DFT results

formula  symmetry  theory  remark  result
Ir₂Co  C2/m, #12  DFT-LDA  other calculations of this phase find no net moment  magnetic moment 1.60 μB per formula unit
MoPdSi  Pnma, #62  r2SCAN meta-GGA  -  net moment per formula unit 0.00 μB
Cu₂GaBTe₄  I4̄2m, #121  r2SCAN+rVV10  -  magnetic moment 0.00 μB per formula unit
PbCaVO₄  I4mm, #107  r2SCAN+rVV10  another spin order may be lower  magnetic moment 1.00 μB per formula unit
CrFePtNi  P4mm, #99  DFT (PBE)  another spin order may be lower  total spin moment 3.60 μB per formula unit
Sr₂ZnTeO₆  C2/m, #12  r2SCAN meta-GGA  -  net magnetisation 0.00 μB per formula unit
LuOs3B2  P6/mmm  r2SCAN meta-GGA  -  total magnetic moment 0.00 μB/formula unit
Nb3FeCo8  P63mc  DFT (PBE)  another spin order may be lower  total magnetic moment per formula unit 7.25 μB
PrAlH₆  R3̄m, #166  mTASK  other calculations of this phase find no net moment  total spin moment per formula unit 2.0 μB
CaOsO₄  I4₁/a, #88  r2SCANh  -  magnetic moment per formula unit 0.00 μB
LaCrO4  P21/c  HSE06 hybrid DFT  -  net moment per formula unit 1.00 μB
LaCCl  C2/m, #12  r2SCAN+rVV10  -  net moment 0.00 μB/formula unit
In3Se  R-3m  r2SCAN+rVV10  -  net magnetic moment 0.00 μB per formula unit
Zr₂BS  R3̄m, #166  r2SCAN meta-GGA  -  magnetic moment 0.00 μB/formula unit
Co3Pd3In2Bi2  Pmm2  DFT (PBEsol)  another spin order may be lower  total spin moment per formula unit 2.58 μB
Ni2PdF6  P42/mnm  r2SCAN+U  -  magnetic moment 0.00 μB per formula unit
GeV₂O₇  C2/m, #12  r2SCAN+rVV10  -  total spin moment 0.00 μB/formula unit
Ba3InRu2O9  P63/mmc  r2SCAN meta-GGA  -  magnetic moment per formula unit 0.00 μB
NaVH₅  P4/nmm, #129  DFT (PBE)  -  M_tot per f.u. 0.00 μB
Lu₂CdS₄  Fd3̄m, #227  r2SCAN meta-GGA  -  net moment per formula unit 0.00 μB
PaZrTc2  Fm-3m  r2SCAN meta-GGA  -  total spin moment per formula unit 0.00 μB
UBe₁₆C₉  R3̄m, #166  r2SCAN meta-GGA  the magnetic order is undecided  total magnetic moment 0.00 μB/formula unit
NaZnN₃Te  Aem2, #39  r2SCAN meta-GGA  -  net magnetic moment 0.00 μB/formula unit
MnNi₁₂Sn₃  P4/mmm, #123  r2SCAN meta-GGA  -  magnetic moment 6.85 μB/formula unit